Computed values

DFT-r2SCAN run on Au2MnSn in P4/mmm, tetragonal finished: average Bader volume per Au atom = 22.1 Å^3, average Bader volume per Mn atom = 11.8 Å^3, average Bader volume per Sn atom = 19.5 Å^3
DFT-r2SCAN run on Cu3BSe4 in I-42m, tetragonal finished: average Bader volume per Cu atom = 14.3 Å^3, average Bader volume per B atom = 7.0 Å^3, average Bader volume per Se atom = 24.6 Å^3
DFT-r2SCAN run on Tl2Cr3O12 in Pbcn, orthorhombic finished: average Bader volume per Tl atom = 15.3 Å^3, average Bader volume per Cr atom = 7.4 Å^3, average Bader volume per O atom = 16.3 Å^3
r2SCAN+rVV10 run on Tl3TbEr2Se6 in C2/m, monoclinic finished: average Bader volume per Tl atom = 30.2 Å^3, average Bader volume per Tb atom = 16.9 Å^3, average Bader volume per Er atom = 15.7 Å^3, average Bader volume per Se atom = 33.1 Å^3
r2SCAN+rVV10 run on Rb2AgVSe4 in Fddd, orthorhombic finished: average Bader volume per Rb atom = 28.3 Å^3, average Bader volume per Ag atom = 22.7 Å^3, average Bader volume per V atom = 10.6 Å^3, average Bader volume per Se atom = 37.7 Å^3
DFT-r2SCAN run on YCoGa5 in P4/mmm, tetragonal finished: average Bader volume per Y atom = 14.7 Å^3, average Bader volume per Co atom = 14.0 Å^3, average Bader volume per Ga atom = 18.0 Å^3
DFT-r2SCAN run on MgRuCuGa in Pmmm finished: average Bader volume per Mg atom = 5.0 Å^3, average Bader volume per Ru atom = 20.6 Å^3, average Bader volume per Cu atom = 15.6 Å^3, average Bader volume per Ga atom = 14.1 Å^3
DFT-r2SCAN run on Na3RhF6 in P2_1/c, monoclinic finished: average Bader volume per Na atom = 8.1 Å^3, average Bader volume per Rh atom = 11.9 Å^3, average Bader volume per F atom = 14.8 Å^3
DFT-r2SCAN run on SrCo2Al9 in P6/mmm, hexagonal finished: average Bader volume per Sr atom = 20.6 Å^3, average Bader volume per Co atom = 34.6 Å^3, average Bader volume per Al atom = 13.1 Å^3
r2SCAN+rVV10 run on ThICl3 in C2/m, monoclinic finished: average Bader volume per Th atom = 20.3 Å^3, average Bader volume per I atom = 42.9 Å^3, average Bader volume per Cl atom = 29.8 Å^3
DFT-r2SCAN run on Zn2Ga3Al2 in Immm, orthorhombic finished: average Bader volume per Zn atom = 17.0 Å^3, average Bader volume per Ga atom = 20.1 Å^3, average Bader volume per Al atom = 13.1 Å^3
DFT-r2SCAN run on Ca2Co2GeC in Immm finished: average Bader volume per Ca atom = 14.1 Å^3, average Bader volume per Co atom = 18.2 Å^3, average Bader volume per Ge atom = 25.0 Å^3, average Bader volume per C atom = 15.5 Å^3
DFT-r2SCAN run on Cu8ZnGe2 in Immm, orthorhombic finished: average Bader volume per Cu atom = 12.3 Å^3, average Bader volume per Zn atom = 12.0 Å^3, average Bader volume per Ge atom = 15.2 Å^3
DFT-r2SCAN run on Mg2InSn2 in P4/mbm finished: average Bader volume per Mg atom = 7.8 Å^3, average Bader volume per In atom = 29.4 Å^3, average Bader volume per Sn atom = 40.2 Å^3
DFT-r2SCAN run on Ti4PtBi2 in I4/mcm, tetragonal finished: average Bader volume per Ti atom = 12.6 Å^3, average Bader volume per Pt atom = 24.1 Å^3, average Bader volume per Bi atom = 34.9 Å^3
r2SCAN+rVV10 run on Rb3CePr2Se6 in C2/m, monoclinic finished: average Bader volume per Rb atom = 28.8 Å^3, average Bader volume per Ce atom = 21.6 Å^3, average Bader volume per Pr atom = 21.1 Å^3, average Bader volume per Se atom = 40.6 Å^3